DFT results

r2SCAN+U predicts that CePb₂RbCl₈ [#10] has an energy above hull of 65 meV/atom and a density of 3.74 g/cm³.